Simulation summary

Compound, Space group, Method, Result
CdSn, Pm-3m, vdW-DF3-opt2, conventional cell volume (2 atoms) 50.02 Å³; volume per atom 25.01 Å³
AuInPd₃, "Cmcm, orthorhombic", r2SCAN, volume of the unit cell (Z = 4) 335.2 Å³; volume per atom 16.76 Å³
Tb3CoO6, Cmc21, r2SCAN, unit cell volume 536.0 Å³; number of atoms in the cell 40
ordered In₀.₄Ga₀.₆P₀.₆Sb₀.₄, "R3m, rhombohedral", SOGGA, "unit cell volume (hexagonal axes, 30 atoms) 755.8 Å³"